B$_{14}$MgY (Imma) | r2SCAN | Y 4d projected DOS at the Fermi level (states/eV per Y atom) 0.78 | B 2p projected DOS at the Fermi level (states/eV per B atom) 0.058